Simulation summary

Within r²SCAN+rVV10, the Mg(10-10)/FeB(001) interface is found to have a separation work of 2.64 J/m2, a shortest interatomic distance across the interface of 2.51 Å and a Φ(Mg) − Φ(FeB) of -0.995 eV.